Simulation summary

* ZrTe2 [P63mc, #186]: r²SCAN+rVV10 imaginary dielectric function ε2 (interband only) at 3 eV 5.6, imaginary dielectric function ε2 (interband only) at 5 eV 9.1